We ran SOGGA on beta-brass (ZnCu) (Pm3̄m, no. 221) and found that its unit cell volume is 24.41 Å³ and its number of atoms in the cell is 2.

When Ba₂RhTaO₆ (Fm3̄m, no. 225) is calculated with WC, the unit cell volume (40 atoms) is 524.7 Å³ and the volume per atom is 13.12 Å³.

We ran r²SCAN on HfGeAs (P4/nmm, no. 129) and found that its unit cell volume is 110.7 Å³ and its number of atoms in the cell is 6.

We ran r²SCAN on Sn7Si9 (P3m1) and found that its unit cell volume is 420.1 Å³ and its number of formula units Z is 1.

When RuCu (P6̄m2, no. 187) is calculated with PBEsol, the unit cell volume (Z = 1) is 25.27 Å³.

We ran PBEsol on Ta3Ag (Pm-3n) and found that its unit cell volume (Z = 2) is 139.0 Å³.

When manganese ditelluride (P3̄m1, no. 164) is calculated with r2SCAN+rVV10, the unit cell volume is 78.96 Å³ and the number of atoms in the cell is 3.

When C16H12F2N2O (P-1) is calculated with r2SCAN+rVV10, the unit cell volume (Z = 2) is 621.7 Å³.